Computed values

1. cubic CrIrBe4 in F-43m, no. 216: DFT-r2SCAN net moment 3.0 μB/formula unit
2. Sc2TiB5 in Cmcm: DFT-PBE net moment 0.00 μB/formula unit
3. tetragonal CaSnAs2 in I-42d, no. 122: HSE06+D3 net moment 0.00 μB/formula unit
4. monoclinic SrCa5O6 in C2/m, no. 12: PBE0 net moment 0.00 μB/formula unit
5. orthorhombic Au3Si4P4H in Cmc2_1, no. 36: DFT-r2SCAN net moment 0.00 μB/formula unit
6. triclinic Sr2RhIrO8 in P-1, no. 2: DFT-r2SCAN net moment 0.00 μB/formula unit
7. orthorhombic Zn4In2As3I5 in Pmm2, no. 25: DFT-r2SCAN net moment 0.00 μB/formula unit
8. FePt9Cu2 in P4/mmm: DFT-r2SCAN (remark: another spin order may be lower) net moment 4.54 μB/formula unit
9. hexagonal Zr6ON5 in P6_3/mcm, no. 193: DFT-r2SCAN net moment 0.00 μB/formula unit
10. cubic Sc12Co6Sn in Im-3, no. 204: DFT-r2SCAN net moment 0.47 μB/formula unit
11. trigonal ScAl2Se4 in P-3m1, no. 164: r2SCAN+rVV10 net moment 0.00 μB/formula unit
12. orthorhombic manganese tetraboride in Immm, no. 71: WC (remark: other calculations of this phase find no net moment) net moment 0.52 μB/formula unit